Simulation summary

Formula & Symmetry & Method & Unit cell volume (Z = 4) [Å³] & Volume per atom [Å³] \\
\hline
orthorhombic RbAuSe & Cmcm & DFT (r2SCAN) & 395.3 & 32.94 \\